{"compound": "Th16Au17In15", "space_group": "I-43m, cubic", "method": "DFT-r2SCAN", "cell volume V (96 atoms) [Å³]": 2611, "volume per atom [Å³]": 27.20}
{"compound": "Ba2SnPb3Te6", "space_group": "Cm, monoclinic", "method": "PET-MAD-S 1.6 (machine-learned potential)", "cell volume V [Å³]": 896.1, "number of formula units Z": 2}